DFT results

formula; space group; method; result
ScZr8; I4/mmm; GGA-PBEsol; "conventional cell volume 400.7 Å³; number of formula units Z 2"
Au2ZnSb; R3m; r²SCAN; "unit cell volume (hexagonal axes, Z = 3) 248.0 Å³; volume per atom 20.67 Å³"
MoPd2; Immm; GGA-PBEsol; "cell volume V 87.22 Å³; number of formula units Z 2; volume per atom 14.54 Å³"
SnGeSi2O8; Pmmm; rSCAN; "unit cell volume 111.5 Å³; number of formula units Z 1; volume per atom 9.288 Å³"
WPdNi4; F-43m; HISS; "unit cell volume (24 atoms) 276.7 Å³; volume per atom 11.53 Å³"
Y5Th3Rh8; Pm-3m; r2SCAN+rVV10; "unit-cell volume 332.8 Å³; number of atoms in the cell 16"
HfWN2; P-6m2; GGA-PBE; "unit cell volume 44.21 Å³; number of formula units Z 1"
PtIr2NiSi4; Pm; GGA-PBE; "unit cell volume 114.3 Å³; number of atoms in the cell 8"
monoclinic tricobalt tetraselenide; -; r²SCAN; "unit cell volume (Z = 2) 236.3 Å³; volume per atom 16.88 Å³"
SnTeO4; C2/c; r2SCAN+rVV10; unit-cell volume (Z = 4) 291.8 Å³
NbW2Te6; Cm; r2SCAN+rVV10; "unit cell volume 467.7 Å³; number of atoms in the cell 18"
In6AlGaSe8; Amm2; GGA-PBE; "volume of the conventional unit cell 939.7 Å³; number of formula units Z 2"